C13H14Co (Pc) / r2SCAN+rVV10 / energy above hull: 168 meV/atom / cohesive energy: 4.92 eV/atom / density: 1.67 g/cm³
ScPt6Cu (P4/mmm) / DFT (r2SCAN) / resistivity from phonons at 300 K (in the basal plane): 15.71 μΩ cm / resistivity from phonons at 300 K (along c): 18.99 μΩ cm / electron-phonon coupling constant λ: 0.436 / electrons' mean free path at 300 K: 5.503 nm
Fe<sub>2</sub>O<sub>3</sub> (C2/m, #12) / hybrid DFT (HSE06) / formation energy: -1.7 eV/atom; vs experiment: Fe2O3 (haematite, R-3c): formation enthalpy -824.2 kJ/mol, or -1.708 eV/atom (298.15 K)
Al<sub>2</sub>Ni<sub>5</sub>Sc (I4/mmm, #139) / DFT (r2SCAN) / field gradient Vzz (Sc): -0.33 ×10²¹ V/m² / field gradient's asymmetry (Sc): 0.00 / quadrupole coupling size (Sc): 1.76 MHz / highest NQR line (Sc): 0.377 MHz / field gradient Vzz (Al): -0.35 ×10²¹ V/m² / field gradient's asymmetry (Al): 0.00